## BaPt (P63/mmc)
PBEsol results
computed Eg: 0.0 eV

## La2RuPt (Pm-3m, #221)
r2SCAN results
volumetric mass density: 10.19 g/cm^3
cohesive energy: 5.59 eV per atom
density of states at the Fermi energy: 0.31 per eV per atom

## Mg2SnSiO6 (R3, #146), B at the Si position (B_Si), site fraction 1/4
r2SCAN results
energy of substitution: 4.4 eV

## AuPdIn (F-43m, #216)
PET-MAD-S 1.6 (machine-learned potential) results
mean atomic volume: 21 A^3/atom

## Hf2PdSb3 (P-4m2, #115)
r2SCAN results
electron-phonon resistivity at 300 K: 43 uOhm cm

## InAlP2 (P-4m2, #115), uniaxial strain ε = -3.6% along [100]
GFN1-xTB (tight binding) results
mean atomic volume: 23 A^3/atom

## LuMgBC2 (C2/m, #12)
r2SCAN results
mean atomic volume: 13 A^3/atom

## YScGaN3 (P3m1)
PET-MAD-S 1.6 (machine-learned potential) results
remark: without LO-TO splitting
highest Γ-point phonon frequency: 665 cm^-1